First-principles data

(100) olivine-type calcium orthogermanate surface by DFT (r2SCAN) → surface energy 0.98 J/m²
(001) orthorhombic Nb3Ag4Sr2O10 surface (space group Cmmm) by r2SCAN+rVV10 → surface energy 1.20 J/m²
V2Mn5Co2Al3 (space group I4mm), (110) surface by DFT (r2SCAN) → surface energy 2.18 J/m²
(101) monoclinic Pr3Si2S8I surface (space group C2/c) by r2SCAN+rVV10 → surface energy 0.59 J/m²